Computed values

| compound | symmetry | system | theory | result |
|---|---|---|---|---|
| F-43m InP(100) on F-43m ZnSe(100), fit 2 | - | - | r²SCAN+rVV10 | minimum distance across the interface 2.31 Å |
| Rb2KWS4 | I-4, no. 82 | - | HSE06 hybrid DFT | calculated bandgap 0.84 eV |
| Tl2B4O7 | P-1, no. 2 | - | r2SCAN meta-GGA | energy above the ground-state hull 0.0 meV atom⁻¹; cohesive energy 5.99 eV per atom; density 5.36 g/cc; formation enthalpy with spin-orbit coupling -2.209 eV per atom |
| V3O4 | I4132, no. 214 | - | r2SCAN meta-GGA | maximum local magnetic moment 1.64 μB; magnetisation μ_0M 0.00 T; energy gain of the FM state over the most stable alternative spin configuration -101 meV per magnetic atom |
| Ga2GeO5(110) surface | Pnnm, no. 58 | terminated by 2 O over half a plane of Ga2Ge2O2 and O | r2SCAN meta-GGA | surface energy 0.69 J/m^2 |
| Rh3Zn2Sn | P-3m1, no. 164 | - | r2SCAN meta-GGA | elastic shear modulus 81.7 GPa; Young's modulus 215 GPa; Poisson's ratio 0.31; density 10.7 g/cc; B 191 GPa; universal anisotropic index 0.26 |
| V2CSe2 | R-3m, no. 166 | - | r²SCAN+rVV10 | formation enthalpy -0.76 eV per atom |
| Ra2ThS4 | Pbam, no. 55 | - | r²SCAN+rVV10 | density of states effective mass for electrons 0.75 m0; conduction band effective density of states N_c at room temperature 1.6e+19 per cm³; energy separation between the two lowest conduction bands 0.26 eV; effective hole mass 2.5 m0; DOS effective mass m*_DOS (holes) 4.2 m0; effective DOS N_v (T = 300 K) 2.1e+20 per cm³ |
| Ag4MnGe2S7 | Cc, no. 9 | temp. 300 K | r2SCAN meta-GGA | κ_lat (a axis) 0.40 W/mK; phonon thermal conductivity along b 0.31 W/mK; lattice thermal conductivity along [001] 0.37 W/mK |
| SbAsTe3 | C2/m, no. 12 | - | r²SCAN+rVV10 | V/N 31.4 Å^3/atom |
| Ba2Pd3ZnGa4 | P-4m2 | - | r2SCAN meta-GGA | calculated bandgap 0.00 eV |
| 3R-molybdenum(IV) telluride | - | F dopant on a Te site, 3a position with (x, y, z) = (0, 0, 0.25) | r²SCAN+rVV10 with HSE06 band edges | no-phonon line energy for hole trapping by the defect in charge state 0 0.78 eV; relaxation energy E_rel (hole capture, initial charge 0) 0.42 eV; mean phonon energy E_ph for capture of a hole by the 0 charge state 15 meV; lower bound on the electron–phonon coupling strength (Huang–Rhys S) for hole capture at defect charge 0 27.1; classical hole capture barrier from the configuration coordinate diagram (initial charge 0) 0.08 eV; luminescence band maximum for radiative capture of a hole by the defect with charge 0 0.36 eV |
| TiV2Al2 | P4/mbm, no. 127 | - | r2SCAN meta-GGA | shortest Al–Al distance 2.50 Å; shortest V–Al bond length 2.53 Å; shortest Ti–Al bond length 2.72 Å |
| BiInNbTe5 | P1 | - | r²SCAN+rVV10 | density 6.62 g/cc; energy above the convex hull of competing phases 25 meV atom⁻¹; cohesive energy 3.46 eV per atom; N(E_F) 0.14 per eV per atom |
| MgVO2 | C2/m | - | Hartree-Fock | maximum local spin moment 2.753 μB |
| P4/nmm LiOH(001) on F-43m InP(110) | - | - | r²SCAN+rVV10 | interface separation energy 0.217 J/m^2; minimum interfacial distance 2.41 Å; potential step due to the interface dipole -0.632 eV |
| Cu2SiO4 | I-42d | - | LDA+U | maximum local spin moment 0.691 μB |
| Ba3Au4Sn2 | C2/m, no. 12 | Sn-119 Mossbauer data | r2SCAN meta-GGA | Sn IS vs. CaSnO3 or SnO2 1.99 mm/s; electric quadrupole splitting at the tin nucleus 1.01 mm/s; principal EFG component V_zz at the Sn site -11.8 ×10²¹ V/m²; EFG asymmetry (Sn) 0.45 |
| Mo3S3Se2Te | Cm, no. 8 | (001) in-plane biaxial strain of +1.5%, no out-of-plane cell relaxation | HSE06+D3(BJ) | calculated bandgap 1.10 eV |
| Cd5ZnSe4Te2 | Cm, no. 8 | - | HSE06 hybrid DFT | unit-cell parameter a 16.23 Å; b 4.393 Å; cell length c 10.47 Å |
| SbTe2 | P21/m, no. 11 | - | r²SCAN+D4 | formation enthalpy -0.05 eV per atom |
| pyrite-type MgSe2 | Pa-3, no. 205 | - | r2SCAN meta-GGA | principal EFG component V_zz at the Mg site 0.23 ×10²¹ V/m²; EFG asymmetry (Mg) 0.00; magnitude of C_Q(Mg) 1.12 MHz; highest NQR transition frequency for Mg 0.336 MHz; principal EFG component V_zz at the Se site 55.8 ×10²¹ V/m²; EFG asymmetry (Se) 0.00 |
| Sc8As4Se3 | C2/m, no. 12 | - | r2SCAN meta-GGA | plasma energy 2.78 eV; rms electron group velocity at E_F 3.58 ×10⁵ m/s; ρ_0λ product 25.4 ×10⁻¹⁶ Ω m²; smallest intraband plasma frequency 2.60 eV; max. plasma freq. 2.92 eV; resistivity × MFP along the best axis 22.9 ×10⁻¹⁶ Ω m² |
| Sc6HfZr2 | C2/m, no. 12 | - | r2SCAN meta-GGA | shortest Sc–Zr bond length 3.16 Å; shortest Sc–Hf bond length 3.18 Å |